Simulation summary

With HSEsol, we obtain for rhombohedral CsGeI3 a calculated direct band gap of 1.03 eV. Measurements on it find a band gap of 1.63 eV.
Calculations on Ge(SO3)2 (P21/c) with DFT (r2SCAN) yield an α_e of 2.06, a conduction-band polaron binding energy of 162 meV, an electron polaron effective mass of 0.96 m_0, a hole Fröhlich coupling constant of 7.33 and a mean longitudinal optical phonon energy of 77 meV.